When UGeSe4 (space group P2/m) is calculated with r2SCAN+rVV10, the energy of formation is -0.7 eV per atom.
We ran r2SCANh on CuZn3InS5 (space group C2221) and found that its energy of formation is -0.9 eV per atom.
When RbLuTe2 (space group No. 166) is calculated with r2SCAN+D3(BJ) (remark: doubtful: it includes the strain energy of another functional's geometry), the energy of formation is -1.6 eV per atom.
We ran r2SCAN on Ag7Zn2Al2 (space group No. 44) and found that its energy of formation is 0.0 eV per atom.